| compound | symmetry | method | result |
|---|---|---|---|
| hexagonal CaGe2 | P6/mmm | DFT-r2SCAN | unit cell volume (Z = 1) 69.98 Å³ |
| tetragonal CdSb2 | I4122 | HSE12s | cell volume 384.2 Å³; number of formula units Z 4 |
| C12H10CuN2O6 | Cc | r²SCAN+rVV10 | unit-cell volume 1141 Å³; number of atoms in the cell 124 |
| trigonal Ge3SSe2 | P-3m1 | DFT-PBEsol | unit cell volume 123.9 Å³; number of formula units Z 1 |